orthorhombic Ag2CuAl5 (Cmmm, #65) was studied in EAM (force field), where its cell volume equals 258.7 Å³ and its number of formula units Z equals 2.
Within GGA-PBEsol, orthorhombic CaZn2O3 (Immm, #71) is found to have a cell volume (12 atoms) of 137.6 Å³.
Within r2SCAN+rVV10, orthorhombic silicon diselenide is found to have a cell volume of 335.1 Å³ and a number of formula units Z of 4.
orthorhombic lead sesquioxide (Pnma, #62) was studied in SevenNet-l3i5 (machine-learned potential), where its cell volume (Z = 4) equals 315.7 Å³ and its volume per atom equals 15.78 Å³.
Within GGA-PBEsol, rock-salt TiC (Fm-3m) is found to have a cell volume (8 atoms) of 79.14 Å³.
Within GGA-PBEsol, monoclinic ScMo5 (C2/m, #12) is found to have a cell volume (12 atoms) of 190.5 Å³ and a volume per atom of 15.87 Å³.
cubic lithium iodide (Fm-3m, #225) was studied in PET-OMat-S (machine-learned potential), where its cell volume equals 217.8 Å³, its number of atoms in the cell equals 8 and its volume per atom equals 27.22 Å³.
high-pressure hexagonal lithium carbonate was studied in r²SCAN, where its cell volume (12 atoms) equals 96.48 Å³ and its volume per atom equals 8.040 Å³.
monoclinic NaPb2IO6 (P21/c, #14) was studied in r²SCAN, where its cell volume (20 atoms) equals 282.2 Å³.
Within r²SCAN, BaSnTeO6 (P312) is found to have a cell volume (9 atoms) of 143.0 Å³.
tetragonal Sc3CoIrSn (I4/mmm, #139) was studied in SevenNet-0 (machine-learned potential), where its cell volume (Z = 4) equals 446.2 Å³.
orthorhombic Ti3FeN (Cmcm, #63) was studied in r²SCAN, where its cell volume (Z = 4) equals 250.8 Å³.
Within r²SCAN, trigonal TiTaN (P3m1, #156) is found to have a cell volume of 38.46 Å³ and a number of formula units Z of 1.
Within r²SCAN, cubic Ba2TiNbO6 (Fm-3m, #225) is found to have a cell volume (40 atoms) of 530.8 Å³ and a volume per atom of 13.27 Å³.
1T-HfS2 (P-3m1) was studied in rev-vdW-DF2, where its cell volume equals 66.67 Å³ and its number of atoms in the cell equals 3.
cubic HfCu4Au (F-43m, #216) was studied in BLYP, where its cell volume (24 atoms) equals 354.8 Å³.
triclinic Ni2CoMoO6 (P-1, #2) was studied in r2SCAN+U, where its cell volume (20 atoms) equals 209.2 Å³.
trigonal LiCdBiF6 (P3, #143) was studied in optB88-vdW, where its cell volume (Z = 1) equals 111.5 Å³ and its volume per atom equals 12.39 Å³.
Within GFN1-xTB (tight binding), body-centered cubic tungsten is found to have a cell volume (2 atoms) of 34.18 Å³.
Within GGA-PBE, L12 CrPt3 (Pm-3m) is found to have a cell volume of 59.96 Å³, a number of atoms in the cell of 4 and a volume per atom of 14.99 Å³.
Within optB88-vdW, MgO (P4/mmm) is found to have a cell volume of 30.46 Å³, a number of formula units Z of 1 and a volume per atom of 15.23 Å³.
Within MACE-MPA-0 (machine-learned potential), hexagonal BaAu5 (P6/mmm, #191) is found to have a cell volume of 143.1 Å³ and a number of formula units Z of 1.
tetragonal Ag2Hg2GeO5 (I41/amd, #141) was studied in r2SCAN+rVV10, where its cell volume (40 atoms) equals 568.0 Å³.
Within r²SCAN, orthorhombic aluminum antimonide (Cmcm, #63) is found to have a cell volume (8 atoms) of 199.7 Å³.